Calculated properties

We ran r2SCAN on V2GaAl2 [C2/c] and found that its unsigned quadrupole coupling constant (QCC) of Ga is 39.9 MHz, its maximum gallium nuclear quadrupole resonance (NQR) frequency is 20.2 MHz, its Al-site V<sub>zz</sub> is -2.11 ×10²¹ V/m², its asymmetry parameter of the electric field gradient at Al is 0.66, its unsigned quadrupole coupling constant (QCC) of Al is 7.47 MHz and its maximum aluminum nuclear quadrupole resonance (NQR) frequency is 2.09 MHz.
When Rb<sub>2</sub>MgP<sub>2</sub>Se<sub>6</sub> [P2<sub>1</sub>/c] is calculated with r2SCAN+rVV10, the unsigned quadrupole coupling constant (QCC) of Mg is 2.88 MHz, the maximum magnesium nuclear quadrupole resonance (NQR) frequency is 0.859 MHz, the P-site V<sub>zz</sub> is -0.55 ×10²¹ V/m² and the asymmetry parameter of the electric field gradient at P is 0.67.
When KRuH2Cl8 [P-1] is calculated with r2SCAN+rVV10, the unsigned quadrupole coupling constant (QCC) of Ru is 36.1 MHz, the maximum ruthenium nuclear quadrupole resonance (NQR) frequency is 10.1 MHz, the H-site V<sub>zz</sub> is 2.05 ×10²¹ V/m², the asymmetry parameter of the electric field gradient at H is 0.02, the unsigned quadrupole coupling constant (QCC) of H is 0.142 MHz and the maximum hydrogen nuclear quadrupole resonance (NQR) frequency is 0.107 MHz.
When Mg(NO3)2·2H2O [P21/c] is calculated with r2SCAN+rVV10, the unsigned quadrupole coupling constant (QCC) of N is 0.296 MHz and the maximum nitrogen nuclear quadrupole resonance (NQR) frequency is 0.293 MHz.
We ran r2SCAN+rVV10 on C8H3Cl2CuNO4 [P21/c] and found that its unsigned quadrupole coupling constant (QCC) of N is 2.81 MHz and its maximum nitrogen nuclear quadrupole resonance (NQR) frequency is 2.12 MHz.
When Ba<sub>2</sub>SrMgO [P4/mmm] is calculated with r2SCAN+rVV10, the unsigned quadrupole coupling constant (QCC) of Sr is 101 MHz, the maximum strontium nuclear quadrupole resonance (NQR) frequency is 16.8 MHz, the Mg-site V<sub>zz</sub> is 0.85 ×10²¹ V/m², the asymmetry parameter of the electric field gradient at Mg is 0.00, the unsigned quadrupole coupling constant (QCC) of Mg is 4.11 MHz and the maximum magnesium nuclear quadrupole resonance (NQR) frequency is 1.23 MHz.
When LaMnNi<sub>3</sub>Al [P-6m2] is calculated with r2SCAN, the unsigned quadrupole coupling constant (QCC) of Mn is 40.6 MHz, the maximum manganese nuclear quadrupole resonance (NQR) frequency is 12.2 MHz, the Ni-site V<sub>zz</sub> is -1.34 ×10²¹ V/m², the asymmetry parameter of the electric field gradient at Ni is 0.55, the unsigned quadrupole coupling constant (QCC) of Ni is 5.25 MHz and the maximum nickel nuclear quadrupole resonance (NQR) frequency is 2.75 MHz.
We ran r2SCAN on Sc3RuIn3Ge2 [P-62m] and found that its unsigned quadrupole coupling constant (QCC) of Ru is 45.7 MHz, its maximum ruthenium nuclear quadrupole resonance (NQR) frequency is 13.7 MHz, its In-site V<sub>zz</sub> is -15.8 ×10²¹ V/m², its asymmetry parameter of the electric field gradient at In is 0.43, its unsigned quadrupole coupling constant (QCC) of In is 294 MHz and its maximum indium nuclear quadrupole resonance (NQR) frequency is 48.3 MHz.
When Sc<sub>3</sub>Mg<sub>3</sub>Pt<sub>2</sub> [P-62m] is calculated with r2SCAN, the unsigned quadrupole coupling constant (QCC) of Mg is 7.79 MHz and the maximum magnesium nuclear quadrupole resonance (NQR) frequency is 2.10 MHz.
When CaRu2Ge2 [I4/mmm] is calculated with r2SCAN, the unsigned quadrupole coupling constant (QCC) of Ru is 77.5 MHz, the maximum ruthenium nuclear quadrupole resonance (NQR) frequency is 23.2 MHz, the Ge-site V<sub>zz</sub> is 8.01 ×10²¹ V/m², the asymmetry parameter of the electric field gradient at Ge is 0.00, the unsigned quadrupole coupling constant (QCC) of Ge is 38.0 MHz and the maximum germanium nuclear quadrupole resonance (NQR) frequency is 6.33 MHz.
When TiIr<sub>3</sub>Al<sub>2</sub> [P4/mmm] is calculated with r2SCAN, the unsigned quadrupole coupling constant (QCC) of Al is 0.960 MHz and the maximum aluminum nuclear quadrupole resonance (NQR) frequency is 0.288 MHz.
When boron trichloride [P6<sub>3</sub>/m] is calculated with r2SCAN+rVV10, the unsigned quadrupole coupling constant (QCC) of Cl is 40.9 MHz and the maximum chlorine nuclear quadrupole resonance (NQR) frequency is 21.5 MHz.
When MgCuGa [Imma] is calculated with r2SCAN, the unsigned quadrupole coupling constant (QCC) of Cu is 12.3 MHz, the maximum copper nuclear quadrupole resonance (NQR) frequency is 6.17 MHz, the Ga-site V<sub>zz</sub> is -3.28 ×10²¹ V/m², the asymmetry parameter of the electric field gradient at Ga is 1, the unsigned quadrupole coupling constant (QCC) of Ga is 13.6 MHz and the maximum gallium nuclear quadrupole resonance (NQR) frequency is 7.82 MHz.
We ran r2SCAN on BaSrIn [I4mm] and found that its unsigned quadrupole coupling constant (QCC) of Sr is 19.2 MHz and its maximum strontium nuclear quadrupole resonance (NQR) frequency is 3.20 MHz.
We ran r2SCAN on ordered AuBSe<sub>1.5</sub>S<sub>0.5</sub> [C2] and found that its unsigned quadrupole coupling constant (QCC) of S is 22.3 MHz and its maximum sulfur nuclear quadrupole resonance (NQR) frequency is 11.4 MHz.
We ran r2SCAN+rVV10 on MgGaAlTe4 [I-4] and found that its unsigned quadrupole coupling constant (QCC) of Ga is 1.86 MHz, its maximum gallium nuclear quadrupole resonance (NQR) frequency is 0.928 MHz, its Al-site V<sub>zz</sub> is 0.43 ×10²¹ V/m², its asymmetry parameter of the electric field gradient at Al is 0.00, its unsigned quadrupole coupling constant (QCC) of Al is 1.52 MHz and its maximum aluminum nuclear quadrupole resonance (NQR) frequency is 0.456 MHz.
When ordered Ba<sub>0.5</sub>Sr<sub>0.5</sub>Nb<sub>2</sub>O<sub>6</sub> [P4/mmm] is calculated with r2SCAN, the unsigned quadrupole coupling constant (QCC) of Sr is 4.87 MHz, the maximum strontium nuclear quadrupole resonance (NQR) frequency is 0.812 MHz, the Nb-site V<sub>zz</sub> is 0.71 ×10²¹ V/m², the asymmetry parameter of the electric field gradient at Nb is 0.73, the unsigned quadrupole coupling constant (QCC) of Nb is 5.49 MHz and the maximum niobium nuclear quadrupole resonance (NQR) frequency is 0.874 MHz.
When LiCuNpS<sub>3</sub> [Cmcm] is calculated with r2SCAN, the unsigned quadrupole coupling constant (QCC) of Cu is 3.61 MHz and the maximum copper nuclear quadrupole resonance (NQR) frequency is 1.82 MHz.
When RbZn<sub>2</sub>NpCl<sub>8</sub> [R-3] is calculated with r2SCAN+U, the unsigned quadrupole coupling constant (QCC) of Zn is 14.5 MHz and the maximum zinc nuclear quadrupole resonance (NQR) frequency is 4.35 MHz.
When C30H28Cl2N4O2Pt [P-1] is calculated with r2SCAN+rVV10, the unsigned quadrupole coupling constant (QCC) of Cl is 43.0 MHz and the maximum chlorine nuclear quadrupole resonance (NQR) frequency is 21.5 MHz.
When RbGdCl<sub>4</sub> [P2/c] is calculated with r2SCAN+rVV10, the unsigned quadrupole coupling constant (QCC) of Gd is 284 MHz and the maximum gadolinium nuclear quadrupole resonance (NQR) frequency is 159 MHz.
We ran r2SCAN on HfTaFe<sub>2</sub> [P4/mmm] and found that its unsigned quadrupole coupling constant (QCC) of Ta is 78.5 MHz, its maximum tantalum nuclear quadrupole resonance (NQR) frequency is 16.8 MHz, its Fe-site V<sub>zz</sub> is 0.64 ×10²¹ V/m² and its asymmetry parameter of the electric field gradient at Fe is 0.96.
We ran r2SCAN on LaCuGa [P-6m2] and found that its unsigned quadrupole coupling constant (QCC) of Ga is 41.4 MHz and its maximum gallium nuclear quadrupole resonance (NQR) frequency is 20.7 MHz.
We ran r2SCAN+U on Mg<sub>30</sub>MnVO<sub>32</sub> [P4/mmm] and found that its unsigned quadrupole coupling constant (QCC) of V is 1.93 MHz and its maximum vanadium nuclear quadrupole resonance (NQR) frequency is 0.413 MHz.
We ran r2SCAN on CuCrSnS<sub>4</sub> [Imma] and found that its unsigned quadrupole coupling constant (QCC) of Cr is 1.38 MHz, its maximum chromium nuclear quadrupole resonance (NQR) frequency is 0.790 MHz, its Sn-site V<sub>zz</sub> is -2.33 ×10²¹ V/m² and its asymmetry parameter of the electric field gradient at Sn is 0.20.
We ran r2SCAN on BaIrInGe [P4/nmm] and found that its unsigned quadrupole coupling constant (QCC) of In is 24.5 MHz, its maximum indium nuclear quadrupole resonance (NQR) frequency is 4.08 MHz, its Ge-site V<sub>zz</sub> is -2.18 ×10²¹ V/m², its asymmetry parameter of the electric field gradient at Ge is 0.00, its unsigned quadrupole coupling constant (QCC) of Ge is 10.3 MHz and its maximum germanium nuclear quadrupole resonance (NQR) frequency is 1.72 MHz.
We ran r2SCAN on MgPdIn<sub>3</sub> [P2<sub>1</sub>/c] and found that its unsigned quadrupole coupling constant (QCC) of Pd is 28.3 MHz and its maximum palladium nuclear quadrupole resonance (NQR) frequency is 7.96 MHz.
When BaRh<sub>2</sub>BiSb [P2<sub>1</sub>/m] is calculated with r2SCAN, the unsigned quadrupole coupling constant (QCC) of Bi is 427 MHz, the maximum bismuth nuclear quadrupole resonance (NQR) frequency is 71.2 MHz, the Sb-site V<sub>zz</sub> is 8.40 ×10²¹ V/m², the asymmetry parameter of the electric field gradient at Sb is 0.71, the unsigned quadrupole coupling constant (QCC) of Sb is 110 MHz and the maximum antimony nuclear quadrupole resonance (NQR) frequency is 30.6 MHz.
When CsAuBr2Cl [I4/mmm] is calculated with r2SCAN+rVV10, the unsigned quadrupole coupling constant (QCC) of Br is 416 MHz, the maximum bromine nuclear quadrupole resonance (NQR) frequency is 208 MHz, the Cl-site V<sub>zz</sub> is 19.6 ×10²¹ V/m², the asymmetry parameter of the electric field gradient at Cl is 0.00, the unsigned quadrupole coupling constant (QCC) of Cl is 38.8 MHz and the maximum chlorine nuclear quadrupole resonance (NQR) frequency is 19.4 MHz.
We ran r2SCAN on Zr<sub>4</sub>InAsN<sub>2</sub> [P-6m2] and found that its unsigned quadrupole coupling constant (QCC) of As is 7.89 MHz, its maximum arsenic nuclear quadrupole resonance (NQR) frequency is 3.94 MHz, its N-site V<sub>zz</sub> is -0.19 ×10²¹ V/m², its asymmetry parameter of the electric field gradient at N is 0.00, its unsigned quadrupole coupling constant (QCC) of N is 0.094 MHz and its maximum nitrogen nuclear quadrupole resonance (NQR) frequency is 0.071 MHz.
We ran r2SCAN on MgIn<sub>6</sub>Bi [C2/m] and found that its unsigned quadrupole coupling constant (QCC) of Bi is 72.3 MHz and its maximum bismuth nuclear quadrupole resonance (NQR) frequency is 11.6 MHz.
When Na<sub>2</sub>Ni<sub>2</sub>TiS<sub>4</sub> [C2/m] is calculated with r2SCAN, the unsigned quadrupole coupling constant (QCC) of Ni is 13.1 MHz, the maximum nickel nuclear quadrupole resonance (NQR) frequency is 7.03 MHz, the Ti-site V<sub>zz</sub> is -2.63 ×10²¹ V/m², the asymmetry parameter of the electric field gradient at Ti is 0.48, the unsigned quadrupole coupling constant (QCC) of Ti is 15.7 MHz and the maximum titanium nuclear quadrupole resonance (NQR) frequency is 3.28 MHz.